First-principles data

Mg3FeInN4 in Pna21 by r2SCAN → calculated smallest direct gap 1.54 eV
C<sub>10</sub>H<sub>28</sub>Cl<sub>2</sub>N<sub>2</sub>O<sub>2</sub>S<sub>2</sub> in P-1 by HSE06 → calculated smallest direct gap 6.19 eV, calculated band gap with SOC 6.12 eV
C14H12ClNO in Pc by HSE06 → calculated smallest direct gap 3.45 eV, calculated band gap with SOC 3.34 eV
CsCoScSe<sub>3</sub> in Cmcm by HSE06 → calculated smallest direct gap 2.11 eV
Cs<sub>2</sub>LiErBr<sub>6</sub> in R-3m by HSE06 (remark: 4f levels left out) → calculated smallest direct gap 5.47 eV
orthorhombic Al<sub>2</sub>W<sub>3</sub>O<sub>12</sub> by HSEsol → calculated smallest direct gap 6.28 eV
GeSi<sub>2</sub>N<sub>4</sub> in P2<sub>1</sub>/m by HSE06 → calculated smallest direct gap 5.40 eV
Ag2Sc2HfS6 in P-31m by HSE06 → calculated smallest direct gap 2.29 eV, calculated band gap with SOC 1.82 eV, calculated spin-orbit-corrected direct band-gap energy 2.29 eV
ScNbIr2Sb2 in Pmn2_1 by GW (G0W0 from r2SCAN) → calculated smallest direct gap 1.21 eV, quasiparticle weight at the valence band maximum 0.76, quasiparticle renormalization factor Z at the CBM 0.75, calculated band gap with SOC 0.64 eV, calculated spin-orbit-corrected direct band-gap energy 1.13 eV
Ag<sub>2</sub>In<sub>2</sub>GeO<sub>6</sub> in C2/m by HSE06 → calculated smallest direct gap 2.06 eV, calculated band gap with SOC 1.93 eV
BiMg<sub>2</sub>AlO<sub>6</sub> in R3 by HSE06 → calculated smallest direct gap 3.15 eV, calculated band gap with SOC 3.08 eV, calculated spin-orbit-corrected direct band-gap energy 3.17 eV
CaMg<sub>5</sub>P<sub>4</sub> in P-3m1 by r2SCAN → calculated smallest direct gap 2.63 eV
KAlSiO4 in P31c by HSE06 → calculated smallest direct gap 6.30 eV, ρ<sub>calc</sub> 2.58 g/cc, energy relative to competing phases -47 meV atom⁻¹ [observed: KAlSiO4 (orthorhombic): density 2.6 g/cm³ (293 K)]
C<sub>6</sub>H<sub>6</sub>S<sub>6</sub> in P2<sub>1</sub>/c by HSE06 → calculated smallest direct gap 3.34 eV, calculated band gap with SOC 3.34 eV
BaPaNbO6 in P-31c by HSE06 → calculated smallest direct gap 5.05 eV, calculated band gap with SOC 4.70 eV, calculated spin-orbit-corrected direct band-gap energy 4.75 eV
SiS<sub>2</sub> in Pna2<sub>1</sub> by HSE06 → calculated smallest direct gap 4.31 eV, calculated band gap with SOC 4.17 eV
Mg<sub>3</sub>Ga<sub>2</sub>Se<sub>6</sub> in P1 by HSE06 → calculated smallest direct gap 2.66 eV
Ba<sub>2</sub>Zr<sub>6</sub>PCl<sub>17</sub> in I4/m by HSE06 → calculated smallest direct gap 0.88 eV
RbGeClF<sub>2</sub> in P2<sub>1</sub>/m by HSE06 → calculated smallest direct gap 4.47 eV, calculated band gap with SOC 4.45 eV
Rb<sub>3</sub>Zn<sub>2</sub>NiF<sub>9</sub> in P-3m1 by r2SCAN+U → calculated smallest direct gap 4.83 eV
PdTiSe2 in C2/m by HSE06 → calculated smallest direct gap 1.19 eV, calculated band gap with SOC 1.12 eV
Co2As2O7 in P-1 by HSE06 → calculated smallest direct gap 3.52 eV
TiBrCl<sub>3</sub> in Pmn2<sub>1</sub> by HSE06 → calculated smallest direct gap 4.13 eV, calculated band gap with SOC 4.03 eV
Nb<sub>2</sub>Ru<sub>3</sub>Si<sub>2</sub> in R3m by HSE06 → calculated smallest direct gap 1.21 eV, calculated band gap with SOC 0.65 eV
Gd<sub>3</sub>In<sub>5</sub>O<sub>12</sub> in Ia-3d by HSE06 → calculated smallest direct gap 3.40 eV
RbInF4·2H2O in C2/c by HSE06 → calculated smallest direct gap 7.23 eV, calculated band gap with SOC 7.15 eV
Na2HfSnSe4 in P2/m by HSE06 → calculated smallest direct gap 0.52 eV, calculated band gap with SOC 0.33 eV, calculated spin-orbit-corrected direct band-gap energy 0.51 eV
Na<sub>2</sub>NpHfN<sub>4</sub> in P2/m by HSE06 → calculated smallest direct gap 2.34 eV
MnSO4 in F-43m by HSE06 → calculated smallest direct gap 6.06 eV
C<sub>10</sub>H<sub>13</sub>Cl<sub>3</sub>N<sub>4</sub>Ni in Cc by HSE06 → calculated smallest direct gap 3.10 eV
Sr<sub>3</sub>CrTi<sub>2</sub>O<sub>9</sub> in C2/m by HSE06 → calculated smallest direct gap 1.94 eV
ordered K<sub>0.5</sub>Li<sub>0.5</sub>PbBr<sub>3</sub> in R3 by HSE06 → calculated smallest direct gap 3.74 eV, calculated band gap with SOC 2.64 eV, calculated spin-orbit-corrected direct band-gap energy 2.67 eV